DFT results

Formula & Symmetry & System & Functional & Cleavage energy [meV/Å²] & Azimuthally averaged tensile surface stress [N/m] \\
\hline
2H-MoTe2 & P63/mmc & (0001) surface, ending in Te over Mo & r2SCAN+rVV10 & 23.9 & 0.0 \\